Computed values

When Bi2Ge2O7 (C2/m) is calculated with MACE-MPA-0 (machine-learned potential), the cell volume (22 atoms) is 340.4 Å³. We ran PBEsol on L21 AlHfPd2 and found that its cell volume is 256.2 Å³ and its number of atoms in the cell is 16. We ran PET-OMat-S+D3(BJ) (machine-learned potential) on W3S2Se2Te2 (P3m1) and found that its cell volume (Z = 1) is 189.3 Å³ and its volume per atom is 21.03 Å³. We ran PBEsol on B8Be2N2Sc2Ti3 (P-3m1) and found that its cell volume (17 atoms) is 145.2 Å³ and its volume per atom is 8.540 Å³.